DFT results

Task: estimate the PBE0 result for Hf on In's site next to Li on Zn's site in InGaZnO4 in P2/m (an ordered alloy).
Answer: E_bind (> 0 is attractive) for (Hf_In-Li_Zn)^•• from Hf_In^• + Li_Zn^• -0.03 eV, E_bind (> 0 is attractive) for (Hf_In-Li_Zn)^• from Hf_In^• + Li_Zn^× 0.11 eV and E_bind (> 0 is attractive) for (Hf_In-Li_Zn)^× from Hf_In^• + Li_Zn′ 0.48 eV

Task: estimate the HSE result for the phosphorus-vacancy pair (P_Se–V_W) in 2H-WSe2 in #194 (remark: P_Se–v_W(0) can rearrange into a lower defect; P_Se–v_W can rearrange into a lower defect).
Answer: E_bind (> 0 is attractive) for (P_Se-V_W)^× from P_Se^× + V_W^× 0.84 eV

Q: What does HSE give for the aluminum-aluminum pair (Al_Zn–Al_Zn) in zinc blende ZnSe in #216?
A: The E_bind (> 0 is attractive) for Fermi level at the valence band maximum is -0.41 eV, the E_bind (> 0 is attractive) for Fermi level in the middle of the gap is -0.41 eV, the E_bind (> 0 is attractive) for Fermi level at the conduction band minimum is -0.41 eV and the E_bind (> 0 is attractive) for neutral pair from neutral constituents is -0.41 eV.

Q: What does HSE give for the lanthanum-tungsten pair (La_Zr–W_Hf) in ordered Hf0.5Zr0.5O2 in #7 (atomically ordered alloy)?
A: The E_bind (> 0 is attractive) for (La_Zr-W_Hf)^•• from La_Zr^× + W_Hf^•• is 0.30 eV, the E_bind (> 0 is attractive) for (La_Zr-W_Hf)^• from La_Zr′ + W_Hf^•• is 0.62 eV, the E_bind (> 0 is attractive) for (La_Zr-W_Hf)^× from La_Zr′ + W_Hf^• is 0.49 eV, the E_bind (> 0 is attractive) for (La_Zr-W_Hf)′ from La_Zr′ + W_Hf^× is 0.18 eV, the E_bind (> 0 is attractive) for (La_Zr-W_Hf)′′ from La_Zr′ + W_Hf′ is 0.02 eV and the E_bind (> 0 is attractive) for (La_Zr-W_Hf)′′′ from La_Zr′ + W_Hf′′ is 0.11 eV.

Q: What does HSE give for the germanium-titanium pair (Ge_Si–Ti_Si) in 4H-SiC in #186?
A: The E_bind (> 0 is attractive) for (Ge_Si-Ti_Si)^× from Ge_Si^× + Ti_Si^× is -0.02 eV and the E_bind (> 0 is attractive) for (Ge_Si-Ti_Si)′ from Ge_Si^× + Ti_Si′ is -0.04 eV.

Q: What does HSE give for the boron-nitrogen pair (B_Si–N_Si) in diamond cubic Si in #227?
A: The E_bind (> 0 is attractive) for (B_Si-N_Si)^× from B_Si′ + N_Si^• is 0.55 eV and the E_bind (> 0 is attractive) for (B_Si-N_Si)′ from B_Si′ + N_Si^× is 0.05 eV.

Task: estimate the HSE result for K on Sn's site next to K on Sn's site in α-SnO in P4/nmm.
Answer: E_bind (> 0 is attractive) for (K_Sn-K_Sn)′′ from K_Sn′ + K_Sn′ -0.21 eV

Task: estimate the HSE result for the niobium-vacancy pair (Nb_Hf–V_Hf) in monoclinic HfO2 in #14 (remark: Nb_Hf–v_Hf(-4) may not be converged; Nb_Hf–v_Hf can rearrange into a lower defect; v_Hf(-4) may not be converged).
Answer: E_bind (> 0 is attractive) for Fermi level at the conduction band minimum -0.75 eV

Q: What does r²SCAN give for the indium-lithium pair (In_Zn–Li_Zn) in B4 ZnO (remark: Li_Zn probably holds its hole too weakly here)?
A: The E_bind (> 0 is attractive) for (In_Zn-Li_Zn)^× from In_Zn^• + Li_Zn′ is 0.53 eV.

Q: What does HSE give for F on O's site next to a vacancy of Hf in HfSiO4 in I41/amd?
A: The E_bind (> 0 is attractive) for neutral pair from neutral constituents is 6.05 eV.

Task: estimate the HSE result for the tin-tellurium pair (Sn_In–Te_As) in CuAu-I ordered In0.5Ga0.5As in #115 (atomically ordered alloy).
Answer: E_bind (> 0 is attractive) for Fermi level at the valence band maximum -0.44 eV, E_bind (> 0 is attractive) for Fermi level in the middle of the gap -0.44 eV, E_bind (> 0 is attractive) for Fermi level at the conduction band minimum -0.44 eV and E_bind (> 0 is attractive) for neutral pair from neutral constituents -0.44 eV

Task: estimate the HSE result for the beryllium-sulfur pair (Be_Ga–S_As) in ZB GaAs.
Answer: E_bind (> 0 is attractive) for (Be_Ga-S_As)^× from Be_Ga′ + S_As^• 0.43 eV

Q: What does HSE give for the vacancy-hydrogen pair (V_P–H_i) in zinc blende GaP in #216 (remark: v_P–H_i can rearrange into a lower defect; v_P can rearrange into a lower defect)?
A: The E_bind (> 0 is attractive) for Fermi level at the valence band maximum is 1.02 eV, the E_bind (> 0 is attractive) for Fermi level in the middle of the gap is 1.93 eV and the E_bind (> 0 is attractive) for neutral pair from neutral constituents is 2.63 eV.

Task: estimate the r²SCAN result for the carbon-niobium pair (C_O–Nb_Zr) in m-ZrO2 (remark: the host may rearrange around C_O–Nb_Zr(+5); C_O–Nb_Zr(+5) may not be converged; the host may rearrange around C_O(+4)).
Answer: E_bind (> 0 is attractive) for (C_O-Nb_Zr)^••••• from C_O^•••• + Nb_Zr^• -0.46 eV

Q: What does HSE give for the phosphorus-silicon pair (P_Si–Si_N) in beta-Si3N4 (remark: some electrons of P_Si–Si_N(-4) may be the host's own; P_Si–Si_N(-4) may not be converged; P_Si–Si_N can rearrange into a lower defect; the host may rearrange around P_Si–Si_N(-4); some electrons of P_Si(-3) may be the host's own)?
A: The E_bind (> 0 is attractive) for Fermi level at the conduction band minimum is 2.69 eV.

Q: What does HSE give for the vacancy-fluorine pair (V_Ge–F_i) in zinc blende Si0.5Ge0.5 (atomically ordered alloy) (remark: v_Ge–F_i can rearrange into a lower defect; v_Ge(0) can rearrange into a lower defect; F_i can rearrange into a lower defect)?
A: The E_bind (> 0 is attractive) for (V_Ge-F_i)′ from V_Ge^× + F_i′ is 2.87 eV.

Task: estimate the PBE0 result for the hafnium-oxygen pair (Hf_Y–O_i) in C-type Y2O3.
Answer: E_bind (> 0 is attractive) for (Hf_Y-O_i)^•• from Hf_Y^• + O_i^• -0.24 eV, E_bind (> 0 is attractive) for (Hf_Y-O_i)^• from Hf_Y^• + O_i^× 0.14 eV, E_bind (> 0 is attractive) for (Hf_Y-O_i)′ from Hf_Y^• + O_i′′ 0.56 eV and E_bind (> 0 is attractive) for (Hf_Y-O_i)′′ from Hf_Y^× + O_i′′ 0.16 eV

Task: estimate the HSE result for a vacancy of Sb next to interstitial H in zinc-blende GaSb in F-43m (remark: v_Sb–H_i can rearrange into a lower defect; v_Sb(-1) can rearrange into a lower defect; v_Sb can rearrange into a lower defect).
Answer: E_bind (> 0 is attractive) for (V_Sb-H_i)^× from V_Sb′ + H_i^• 1.78 eV

Q: What does PBE0 give for the magnesium-tin pair (Mg_In–Sn_In) in cubic In2O3?
A: The E_bind (> 0 is attractive) for (Mg_In-Sn_In)^• from Mg_In^× + Sn_In^• is 0.17 eV and the E_bind (> 0 is attractive) for (Mg_In-Sn_In)^× from Mg_In′ + Sn_In^• is 0.41 eV.

Q: What does HSE give for the boron-carbon pair (B_Al–C_N) in 2H-AlN (remark: B_Al–C_N(+3) has rearranged away from the named sites)?
A: The E_bind (> 0 is attractive) for (B_Al-C_N)^••• from B_Al^• + C_N^• + h⁺ is 2.76 eV.

Task: estimate the r²SCAN result for the iron-lithium pair (Fe_Ga–Li_i) in β-Ga2O3 in #12.
Answer: E_bind (> 0 is attractive) for (Fe_Ga-Li_i)^•• from Fe_Ga^• + Li_i^• -0.38 eV, E_bind (> 0 is attractive) for (Fe_Ga-Li_i)^• from Fe_Ga^× + Li_i^• 0.03 eV and E_bind (> 0 is attractive) for (Fe_Ga-Li_i)^× from Fe_Ga′ + Li_i^• 0.69 eV

Q: What does HSE give for the phosphorus-hydrogen pair (P_Ge–H_i) in α-Ge?
A: The E_bind (> 0 is attractive) for Fermi level at the valence band maximum is -0.07 eV, the E_bind (> 0 is attractive) for Fermi level in the middle of the gap is 0.68 eV, the E_bind (> 0 is attractive) for Fermi level at the conduction band minimum is 0.82 eV and the E_bind (> 0 is attractive) for neutral pair from neutral constituents is 1.34 eV.

Task: estimate the r²SCAN result for the aluminum-yttrium pair (Al_Ti–Y_Ti) in anatase (TiO2).
Answer: E_bind (> 0 is attractive) for (Al_Ti-Y_Ti)′′ from Al_Ti′ + Y_Ti′ 0.02 eV

Q: What does PBE0 give for Be on B's site next to a vacancy of B in BN in F-43m (remark: Be_B–v_B can rearrange into a lower defect)?
A: The E_bind (> 0 is attractive) for (Be_B-V_B)^× from Be_B′ + V_B^• is 0.64 eV, the E_bind (> 0 is attractive) for (Be_B-V_B)′ from Be_B′ + V_B^× is -0.09 eV and the E_bind (> 0 is attractive) for (Be_B-V_B)′′ from Be_B′ + V_B′ is -0.56 eV.

Task: estimate the PBE0 result for the yttrium-hydrogen pair (Y_Ge–H_i) in α-quartz GeO2 in #152 (remark: Y_Ge can rearrange into a lower defect).
Answer: E_bind (> 0 is attractive) for (Y_Ge-H_i)^• from Y_Ge^× + H_i^• 1.06 eV and E_bind (> 0 is attractive) for (Y_Ge-H_i)^× from Y_Ge′ + H_i^• 1.55 eV